Simulation summary

PuNi2Ga (No. 194), (0001)-oriented surface
functional: PET-MAD
ΔE_ads of undissociated N2 (relaxed and computed with an ML potential): -1.97 eV